First-principles data

AgVO<sub>3</sub>·H<sub>2</sub>O in Pnma, Mo<sub>V</sub> defect by r²SCAN+rVV10 with HSE06 band edges => (-/0) defect level above the top of the valence band 2.84 eV
B4 zinc monoxide, V<sub>Zn</sub>–V<sub>Zn</sub> pair by HSE06 (remark: the host may rearrange around v_Zn–v_Zn(0); the host may rearrange around v_Zn–v_Zn(-1)) => (-/0) defect level above the top of the valence band 0.80 eV, (-/0) defect level below the bottom of the conduction band 1.73 eV
CsK<sub>2</sub>HoP<sub>2</sub>O<sub>8</sub> in P-3m1, V<sub>K</sub> defect by r²SCAN with HSE06 band edges (remark: further charges may be stable; 4f levels left out) => (-/0) defect level above the top of the valence band 1.61 eV, (-/0) defect level below the bottom of the conduction band 5.19 eV
a-Zn<sub>20</sub>Sn<sub>20</sub>O<sub>60</sub> (at.%), Cl<sub>O</sub> defect, mean across sites by HSE06 (remark: this method failed its lab check; a learned potential made the glass; often metastable) => (-/+) defect level above the top of the valence band 2.84 eV, (-/+) defect level below the bottom of the conduction band -0.31 eV
ZnCdSe<sub>2</sub> in Cm, Sm<sub>Cd</sub> defect, Wyckoff position 2a (0.24, 0, 0.73) by r²SCAN+rVV10 with HSE06 band edges (remark: 4f levels left out) => (0/+) defect level above the top of the valence band 1.83 eV, (0/+) defect level below the bottom of the conduction band 0.02 eV
PbTi2O6 in C2/m, interstitial O by HSE06 => (3+/4+) defect level above the top of the valence band 0.07 eV, (3+/4+) defect level below the bottom of the conduction band 2.16 eV, (2+/3+) defect level above the top of the valence band 1.20 eV, (2+/3+) defect level below the bottom of the conduction band 1.03 eV, (+/2+) defect level above the top of the valence band 1.46 eV, (+/2+) defect level below the bottom of the conduction band 0.76 eV
CuZn3InS5 in P1, Al on Zn's site, site 1a at 0.0 0.2 0.4 by HSE06 => (0/+) defect level above the top of the valence band 2.14 eV, (0/+) defect level below the bottom of the conduction band 0.03 eV
Zn<sub>2</sub>HgMgSe<sub>4</sub> in I-42m, Li<sub>Hg</sub> defect by HSE06 (remark: further charges may be stable) => (-/0) defect level above the top of the valence band 0.08 eV, (-/0) defect level below the bottom of the conduction band 1.90 eV
a-Ta<sub>28.57</sub>O<sub>71.43</sub> (at.%), Be<sub>Ta</sub> defect, mean across sites by HSE06 (remark: this method failed its lab check; a learned potential made the glass) => (2-/-) defect level above the top of the valence band 2.66 eV, (2-/-) defect level below the bottom of the conduction band 2.23 eV, (3-/2-) defect level above the top of the valence band 1.52 eV, (3-/2-) defect level below the bottom of the conduction band 3.37 eV, (3-/-) defect level above the top of the valence band 2.09 eV, (3-/-) defect level below the bottom of the conduction band 2.80 eV
β-gallium sesquioxide in C2/m, Be<sub>Ga</sub>–Al<sub>Ga</sub> pair by r2SCAN => (0/+) defect level above the top of the valence band -0.08 eV, (-/0) defect level above the top of the valence band 0.41 eV
wurtzite gallium mononitride in P6<sub>3</sub>mc, P<sub>N</sub>–F<sub>N</sub> pair by HSE06 => (0/2+) defect level above the top of the valence band 2.27 eV, (0/2+) defect level below the bottom of the conduction band 0.93 eV
Cd<sub>4</sub>SeS<sub>3</sub> in Pmn2<sub>1</sub>, S<sub>Cd</sub> defect, Wyckoff position 2a (0, 0.82, 0.48) by r²SCAN+rVV10 with HSE06 band edges => (+/2+) defect level above the top of the valence band 0.23 eV, (+/2+) defect level below the bottom of the conduction band 1.81 eV, (0/+) defect level above the top of the valence band 0.54 eV, (0/+) defect level below the bottom of the conduction band 1.50 eV, (-/0) defect level above the top of the valence band 1.57 eV, (-/0) defect level below the bottom of the conduction band 0.47 eV
InNbO4 in C2/m, interstitial H by r²SCAN with HSE06 band edges (remark: further charges may be stable) => (0/+) defect level above the top of the valence band 4.08 eV, (0/+) defect level below the bottom of the conduction band 0.97 eV, (-/0) defect level above the top of the valence band 4.26 eV, (-/0) defect level below the bottom of the conduction band 0.80 eV
Bi<sub>2</sub>Sr<sub>4</sub>O<sub>9</sub> in P2<sub>1</sub>/c, Bi<sub>Sr</sub> defect, 4e Wyckoff site, (x, y, z) = (0.16, 0.0, 0.67) by r²SCAN with HSE06 band edges (remark: further charges may be stable) => (+/3+) defect level above the top of the valence band 1.55 eV
α-GeTe in R3m, interstitial F by r²SCAN+rVV10 with HSE06 band edges (remark: further charges may be stable) => (-/+) defect level above the top of the valence band 0.01 eV, (-/+) defect level below the bottom of the conduction band 0.72 eV
Mg<sub>5</sub>SeS<sub>4</sub> in I4/mmm, Cl<sub>S</sub> defect, 4e Wyckoff site, (x, y, z) = (0, 0, 0.1) by HSE06 => (0/+) defect level above the top of the valence band 3.49 eV, (0/+) defect level below the bottom of the conduction band 0.02 eV
dimagnesium titanate (Mg<sub>2</sub>TiO<sub>4</sub>) in P4<sub>1</sub>22, Nb<sub>Ti</sub> defect by HSE06 => (0/+) defect level above the top of the valence band 4.25 eV, (0/+) defect level below the bottom of the conduction band 0.98 eV
HfLiRbS<sub>3</sub> in Cmcm, Ba<sub>Rb</sub> defect by r²SCAN with HSE06 band edges (remark: further charges may be stable) => (0/+) defect level above the top of the valence band 2.50 eV, (0/+) defect level below the bottom of the conduction band 0.02 eV
Bi2WO4(TeO3)2 in C2/c, Te on W's site by r²SCAN+rVV10 with HSE06 band edges => (0/+) defect level above the top of the valence band 0.40 eV, (0/+) defect level below the bottom of the conduction band 3.50 eV, (2-/0) defect level above the top of the valence band 2.32 eV, (2-/0) defect level below the bottom of the conduction band 1.59 eV
Ti2FePtSb2 in I-42d, Te on Sb's site by r²SCAN with HSE06 band edges (remark: further charges may be stable) => (0/+) defect level above the top of the valence band 1.58 eV, (0/+) defect level below the bottom of the conduction band 0.01 eV
PdZnLa<sub>2</sub>O<sub>6</sub> in P2<sub>1</sub>/c, Al<sub>Zn</sub> defect by DD-RSH-CAM (remark: further charges may be stable) => (0/+) defect level above the top of the valence band 2.45 eV, (0/+) defect level below the bottom of the conduction band 1.22 eV
SmNaSe<sub>2</sub> in R-3m, Sm<sub>Na</sub> defect by HSE06 (remark: further charges may be stable; 4f levels left out) => (+/2+) defect level above the top of the valence band 2.40 eV, (+/2+) defect level below the bottom of the conduction band 0.14 eV, (0/+) defect level above the top of the valence band 2.50 eV, (0/+) defect level below the bottom of the conduction band 0.04 eV
magnesium orthogermanate (Mg<sub>2</sub>GeO<sub>4</sub>) in Imma, V<sub>O</sub> defect, Wyckoff 8i, at 0.22 0.25 0.0 in direct coordinates by DD-RSH-CAM => (+/2+) defect level above the top of the valence band 4.84 eV, (+/2+) defect level below the bottom of the conduction band 2.07 eV, (0/+) defect level above the top of the valence band 4.89 eV, (0/+) defect level below the bottom of the conduction band 2.03 eV, (-/0) defect level above the top of the valence band 6.63 eV, (-/0) defect level below the bottom of the conduction band 0.28 eV
monoclinic hafnium(IV) oxide in P2<sub>1</sub>/c, Y<sub>Hf</sub>–Si<sub>Hf</sub> pair by PBE0 (remark: some electrons of Si_Hf–Y_Hf(-2) may be the host's own) => (2-/-) defect level above the top of the valence band 5.46 eV
Ta2Ni3S8 in Pbam, Tm on Ni's site, site 4g at 0.15 0.27 0 by r²SCAN with HSE06 band edges (remark: further charges may be stable; 4f levels left out) => (0/+) defect level above the top of the valence band 1.07 eV, (0/+) defect level below the bottom of the conduction band 0.01 eV
HfRu<sub>2</sub>Si in Fm-3m, Sb<sub>Si</sub> defect by DD-RSH-CAM (remark: further charges may be stable) => (0/+) defect level above the top of the valence band 0.64 eV, (0/+) defect level below the bottom of the conduction band 0.00 eV
α-quartz silicon(IV) oxide, Li<sub>i</sub>–V<sub>Si</sub> pair by r2SCAN (remark: the atom fills the vacancy; v_Si–Li_i(-3) may not be converged) => (3-/2-) defect level above the top of the valence band 4.04 eV
SnTe<sub>3</sub>O<sub>8</sub> in Ia-3, O<sub>i</sub> defect by r²SCAN with HSE06 band edges => (+/2+) defect level above the top of the valence band 0.93 eV, (+/2+) defect level below the bottom of the conduction band 3.72 eV, (0/+) defect level above the top of the valence band 1.22 eV, (0/+) defect level below the bottom of the conduction band 3.43 eV, (2-/0) defect level above the top of the valence band 2.44 eV, (2-/0) defect level below the bottom of the conduction band 2.21 eV
melilite-type MgSr<sub>2</sub>Ge<sub>2</sub>O<sub>7</sub>, F<sub>O</sub> defect, 4e Wyckoff site, (x, y, z) = (0.36, 0.86, 0.73) by HSE06 => (-/+) defect level above the top of the valence band 4.05 eV, (-/+) defect level below the bottom of the conduction band 1.44 eV
CaMgAsO<sub>4</sub>F in C2/c, H<sub>i</sub> defect by r²SCAN with HSE06 band edges => (-/+) defect level above the top of the valence band 4.37 eV, (-/+) defect level below the bottom of the conduction band 1.95 eV
NbLaNaKO<sub>5</sub> in P4/nmm, F<sub>O</sub> defect, 8j, frac. coords. 0.02 0.02 0.68 by DD-RSH-CAM (remark: further charges may be stable) => (0/+) defect level above the top of the valence band 5.57 eV, (0/+) defect level below the bottom of the conduction band 1.19 eV, (-/0) defect level above the top of the valence band 6.51 eV, (-/0) defect level below the bottom of the conduction band 0.25 eV
Al2CS in I-42d, Mg on Al's site by HSE06 => (-/0) defect level above the top of the valence band 0.94 eV, (-/0) defect level below the bottom of the conduction band 1.58 eV